[PBEsol+DMFT] CoIr2W (space group I4/mmm, no. 139): Sommerfeld coefficient γ = 20.540 mJ/(mol K²)
[PBEsol+DMFT] V2IrNi2Si4 (space group P3m1), -2% uniaxial strain along [0001]: Sommerfeld coefficient γ = 40.392 mJ/(mol K²)
[PBEsol+DMFT] AlFe (space group Pnma, no. 62): Sommerfeld coefficient γ = 27.84 mJ/(mol K²)
[PBEsol+DMFT] SnGa3Co4 (space group R-3m, no. 166): Sommerfeld coefficient γ = 43.608 mJ/(mol K²)